First-principles data

Calculations on cubic beryllium carbide (Fm-3m, no. 225) (+1.6% biaxial (001) strain at constant perpendicular cell length) with PET-OMAD-S (machine-learned potential) yield an energy relative to the unstrained cell of 5.868 meV/atom and a mean in-plane stress, positive in tension of 8.520 GPa.
Calculations on SnSi3 (P-4m2) (-0.8% uniaxial strain along [100]) with GFN1-xTB (tight binding) yield an energy relative to the unstrained cell of 0.374 meV/atom and a uniaxial stress, positive in tension of -0.683 GPa.
With PBEsol, we obtain for orthorhombic SrPbTi2O6 (Pmm2, no. 25) ((010)-plane biaxial strain: -1.5%) an energy relative to the unstrained cell of 4.696 meV/atom and a mean in-plane stress, positive in tension of -4.068 GPa.
Calculations on cubic perovskite strontium titanate (-3% biaxial (111) strain at constant perpendicular cell length) with LDA yield an energy relative to the unstrained cell of 34.12 meV/atom and a mean in-plane stress, positive in tension of -16.70 GPa.